Computed values

When Sr2H3Br [P-3m1] is calculated with the Wannier-Mott model (on r²SCAN's masses and permittivity), the calculated binding energy of the exciton associated with the optical gap is 0.20 eV.